{"compound": "Co3PtN", "space_group": "P3m1", "method": "DFT (r2SCAN)", "ρ [g/cm^3]": 11.80, "energy above the lowest-energy combination of other phases [meV per atom]": 237, "crystal binding energy relative to isolated atoms [eV atom⁻¹]": 4.79, "electronic density of states at the Fermi level N(E_F) [per eV per atom]": 0.86}
{"compound": "LiLaW2O8", "space_group": "I-4", "system": "ε_biax = -3% in the (001) plane, all other strains zero", "method": "DFT (PBEsol)", "calculated band gap E_g [eV]": 4.03}
{"compound": "InAl2N3", "space_group": "P3m1", "system": "ε_biax = +3% in the (0001) plane, all other strains zero", "method": "hybrid DFT (HSE06)", "calculated minimum vertical band gap [eV]": 2.262}
{"compound": "GaHf2GeTe2", "space_group": "P-4m2", "method": "DFT (r2SCAN)", "ρ [g/cm^3]": 9.81, "energy above the lowest-energy combination of other phases [meV per atom]": 49, "crystal binding energy relative to isolated atoms [eV atom⁻¹]": 4.70, "electronic density of states at the Fermi level N(E_F) [per eV per atom]": 0.20}
{"compound": "CaNi4Ge2", "space_group": "I4/mcm", "method": "DFT (r2SCAN)", "ρ [g/cm^3]": 7.07, "energy above the lowest-energy combination of other phases [meV per atom]": 28, "crystal binding energy relative to isolated atoms [eV atom⁻¹]": 4.45, "electronic density of states at the Fermi level N(E_F) [per eV per atom]": 0.52}
{"compound": "InAlNSb", "space_group": "R3m", "system": "in the InGaNSb lattice", "method": "DFT (r2SCAN)", "remark": "doubtful", "Fermi velocity averaged over the Fermi surface [10⁵ m/s]": 5.174}
{"compound": "rock-salt BaS", "space_group": "Fm-3m", "system": "+2% biaxial strain in the (001) plane", "method": "DFT (PBEsol)", "Hill-averaged Poisson ratio": 0.240, "polycrystalline longitudinal sound velocity [km s⁻¹]": 4.135, "transverse wave speed c_T in a polycrystalline solid [km s⁻¹]": 2.417, "Debye temperature from elastic wave velocities [K]": 248.9}
{"compound": "SnSSe", "space_group": "P63mc", "system": "2D sheet, number of layers: 4", "method": "PET-MAD-S 1.6+D3(BJ) (machine-learned potential)", "cleaving energy [J/m²]": 0.32}